{"compound": "FeCoPd4", "space_group": "C2/m, monoclinic", "method": "DFT (r2SCAN)", "net magnetic moment [μB per formula unit]": 6.5}
{"compound": "Cu2SiSe3", "space_group": "Imm2", "method": "DFT (r2SCAN)", "total spin moment [μB per formula unit]": 0.00}
{"compound": "La2Ta4O13", "space_group": "I4/mmm, tetragonal", "method": "DFT (r2SCAN)", "net moment [μB per formula unit]": 0.00}
{"compound": "RbSbS3", "space_group": "P21", "method": "DFT (r2SCAN)", "net moment per formula unit [μB]": 0.00}
{"compound": "CuMn2BiSe4", "space_group": "Cm", "method": "mBJ", "total magnetic moment per formula unit [μB]": 0.00}
{"compound": "SmAgAuGa2", "space_group": "P4/nmm, tetragonal", "method": "PBEsol+SOC", "remark": "another spin order may be lower", "total magnetic moment [μB/formula unit]": 5.83}
{"compound": "Ti3Co3RuAl", "space_group": "C2221", "method": "DFT (r2SCAN)", "remark": "another spin order may be lower", "magnetic moment [μB per formula unit]": 2.00}
{"compound": "Ca3Ir2O9", "space_group": "R-3c, rhombohedral", "method": "DFT (r2SCAN)", "magnetic moment per formula unit [μB]": 0.00}